crystal, symmetry, system, functional, lowest ω_opt(Γ) (< 0 if imaginary) [cm⁻¹]
ZnGeO3 (zinc metagermanate), "Amm2, orthorhombic", -, rigid-ion Morse (force field), 50.71
LaRu2SiAs, "I4mm, tetragonal", at 6 gigapascals, r²SCAN, 128.0
Nb4Ge3, "I4/mmm, tetragonal", -, PET-OMat-S (machine-learned potential), 82.49
LiMgHgP, "F-43m, cubic", -, GGA-PBEsol, 85.45